Calculated properties

* triclinic C17H19IrOS (P-1): r2SCAN+rVV10 main component V_zz of the EFG tensor at O -14.7 ×10²¹ V/m², O quadrupolar coupling magnitude 9.08 MHz, highest NQR transition frequency for O 2.71 MHz, main component V_zz of the EFG tensor at S -11.6 ×10²¹ V/m², S quadrupolar asymmetry parameter η_Q 0.99